[r2SCAN+U] ZnMnO₂ in I4̄2d: isochoric heat capacity CV at T = 50 K = 16.8 J/(mol K), isochoric heat capacity CV at T = 100 K = 37.2 J/(mol K), isochoric heat capacity CV at T = 200 K = 66.0 J/(mol K), isochoric heat capacity CV at T = 298 K = 80.8 J/(mol K), isochoric heat capacity CV at T = 600 K = 94.4 J/(mol K), isochoric heat capacity CV at T = 1000 K = 97.6 J/(mol K)